We ran r2SCAN on Y2Hf2N3 (space group C2/m) and found that its unit cell volume (Z = 2) is 212.0 Å³.